Computed values

Formula & Symmetry & System & Functional & Result & lab value \\
\hline
monoclinic SnGeSe4 & P2/m, #10 & 2D sheet, number of layers: 1 & PBE+D3(BJ) & cleavage energy 0.38 J m-2 & - \\
orthorhombic ScMo2GaB4 & Pmmm, #47 & - & r2SCAN & mean atomic volume 10.5 Å3/atom & - \\
rock-salt quicklime & - & start: r²SCAN & GW (G0W0@r²SCAN) & calculated band-gap energy 6.45 eV & band gap = 6.9 eV (direct, optical) \\
monoclinic metavanadic acid & Cc, #9 & - & r²SCAN, of the electrons alone, at long wavelengths & birefringence magnitude 0.421; RI 2.390 & - \\